Computed values

crystal	space group	theory	result
hexagonal NbMoAlC	P-6m2, #187	DFT-r2SCAN	unit-cell volume 111.1 Å³; number of formula units Z 2; volume per atom 13.89 Å³
rhombohedral Au3TaSeTe3	R3m, #160	DFT-HSE06	volume of the conventional unit cell (hexagonal axes) 736.8 Å³; number of atoms in the cell 24; volume per atom 30.70 Å³
orthorhombic Ca3C3Cl2	Cmcm, #63	DFT-r2SCAN	volume of the conventional unit cell 591.7 Å³; number of atoms in the cell 32
monoclinic W2Mo3S10	Cm, #8	r²SCAN+rVV10	volume of the conventional unit cell 542.1 Å³; number of atoms in the cell 30